Simulation summary

Compound	Symmetry	Functional	Cell volume (4 atoms) [Å³]
Er$_2$PdAg intermetallic	P4/mmm	PET-OMat-S (machine-learned potential)	88.87